Calculated properties

Formula	Space group	Functional	Result
La8GeSe7	Fm-3m	r2SCAN+rVV10	energy above hull 1 meV/atom; cohesive energy 5.70 eV/atom; states at Fermi level 0.54 per eV per atom; unenhanced Sommerfeld coefficient 20.5 mJ/(mol K²); density 6.33 g/cm³
Mg4IrIn3	P4/mmm	r²SCAN	energy above hull 46 meV/atom; cohesive energy 2.86 eV/atom; states at Fermi level 0.35 per eV per atom; unenhanced Sommerfeld coefficient 6.64 mJ/(mol K²); density 6.40 g/cm³; formation energy with spin-orbit coupling -0.206 eV/atom
CoFeP2	P21/m, monoclinic	r²SCAN	energy above hull 5 meV/atom; cohesive energy 4.52 eV/atom; states at Fermi level 0.23 per eV per atom; unenhanced Sommerfeld coefficient 2.16 mJ/(mol K²); density 6.56 g/cm³
La4Bi2TeSe	P2/m	r2SCAN+rVV10	energy above hull 31 meV/atom; cohesive energy 5.07 eV/atom; states at Fermi level 0.45 per eV per atom; unenhanced Sommerfeld coefficient 8.48 mJ/(mol K²); density 7.28 g/cm³; formation energy with spin-orbit coupling -1.661 eV/atom
Pt2IrMg8	C2/m, monoclinic	r²SCAN	energy above hull 29 meV/atom; cohesive energy 3.45 eV/atom; states at Fermi level 0.34 per eV per atom; unenhanced Sommerfeld coefficient 8.9 mJ/(mol K²); density 6.50 g/cm³; formation energy with spin-orbit coupling -0.504 eV/atom
Zr5Sb3S	P63/mcm, hexagonal	r²SCAN	energy above hull 0.0 meV/atom; cohesive energy 5.40 eV/atom; states at Fermi level 0.51 per eV per atom; unenhanced Sommerfeld coefficient 10.71 mJ/(mol K²); density 7.50 g/cm³; formation energy with spin-orbit coupling -1.062 eV/atom
ZnAgPd14	Amm2, orthorhombic	r²SCAN	energy above hull 27 meV/atom; cohesive energy 3.93 eV/atom; states at Fermi level 1.03 per eV per atom; unenhanced Sommerfeld coefficient 38.9 mJ/(mol K²); density 11.51 g/cm³
Ga11CuLa	C2/m, monoclinic	r²SCAN	energy above hull 148 meV/atom; cohesive energy 3.12 eV/atom; states at Fermi level 0.39 per eV per atom; unenhanced Sommerfeld coefficient 12.0 mJ/(mol K²); density 6.79 g/cm³